Simulation summary

r2SCAN+U and HSE06 gives V4Mo2O13 [P1] a static dielectric constant of 11.9.

GGA-PBEsol gives Ca3MgC4N8 [R-3m] a static dielectric constant of 8.5.